First-principles data

According to r²SCAN, tetragonal Sc2InN3 (P4/nmm) (spin-unpolarized) has a ρ of 4.33 g/cm3, a cohesion energy of 5.51 eV per atom and an electronic DOS g(EF) of 0.176 per eV per atom.
According to r²SCAN, LuOsB2 (Pnma) has a 5d-projected local density of states at the Fermi level per eV per lutetium atom of 0.21, a 4f-projected local density of states at the Fermi level per eV per lutetium atom of 0.012, a 5d-projected local density of states at the Fermi level per eV per osmium atom of 0.71 and a 2p-projected local density of states at the Fermi level per eV per boron atom of 0.17.